Formula & Method & Remark & Band offset VBM(first layer) − VBM(second layer) [eV] \\
\hline
β-Ga$_2$O$_3$/β-In$_{0.25}$Al$_{0.75}$GaO$_3$ heterostructure, strained to β-Al$_{0.5}$In$_{0.25}$Ga$_{1.25}$O$_3$ (001) & a dielectric-dependent hybrid+SOC & this method failed a lab check: barrier for holes & 0.028 \\